Simulation summary

r²SCAN+rVV10, from the optical spectrum gives TmCu₂Ge₂ in I4/mmm, tetragonal a free-carrier plasma energy of 4.77 eV.
r²SCAN, from the optical spectrum predicts that Be₅Si₃ in Cmcm, orthorhombic (wavelength: 633, thickness: 10) has a free-carrier plasma energy of 3.23 eV.
r²SCAN, from the optical spectrum predicts that Cu3Zn2S5 in R3m has a free-carrier plasma energy of 3.36 eV.
r²SCAN+rVV10, from the optical spectrum predicts that Ta₃W₂ in I4/mmm, tetragonal has a free-carrier plasma energy of 7.18 eV.
r²SCAN+rVV10, from the optical spectrum gives Sr₁₆NiGa₄Si₂₇ in P6̄m2, hexagonal (wavelength: 633, thickness: 10) a free-carrier plasma energy of 2.89 eV.
r²SCAN, from the optical spectrum gives Hf5Sn4 in P63/mcm a free-carrier plasma energy of 3.15 eV.
r²SCAN+rVV10, from the optical spectrum predicts that In3SbTe2 in Immm has a free-carrier plasma energy of 5.85 eV.
r²SCAN, from the optical spectrum gives Y₂Sc₃S₆ in C2/m, monoclinic a free-carrier plasma energy of 4.30 eV.